{"formula": "CaLaPt2Ni6B2", "sg": "P6/mmm", "case": "-2% biaxial strain in the (0001) plane", "xc": "GGA-PBEsol", "reflectance at 589 nm [%]": 55.70, "RI at 589 nm": 3.381, "extinction coefficient at 589 nm": 3.367, "RI at 193 nm": 1.389, "extinction coefficient at 193 nm": 1.808}
{"formula": "cubic PbSe", "sg": "I4̄3m", "xc": "GGA-PBEsol", "remark": "doubtful: two programs disagree under PBEsol", "reflectance at 589 nm [%]": 29.38, "RI at 589 nm": 3.310, "extinction coefficient at 589 nm": 0.415, "observed": "PbSe (Fm-3m): refractive index 4.74 (at 10420 nm)"}
{"formula": "Au2AgCu2In", "sg": "P-6m2", "xc": "r2SCAN-L", "reflectance at 589 nm [%]": 46.27, "RI at 589 nm": 1.953, "extinction coefficient at 589 nm": 2.412, "RI at 193 nm": 1.313, "extinction coefficient at 193 nm": 1.529}
{"formula": "trigonal Al₆AsN₂P₃", "sg": "P3m1", "case": "pressurized to 4 GPa", "xc": "r²SCAN", "reflectance at 589 nm [%]": 24.37, "RI at 589 nm": 2.949, "extinction coefficient at 589 nm": 0.056, "RI at 193 nm": 2.124, "extinction coefficient at 193 nm": 2.637}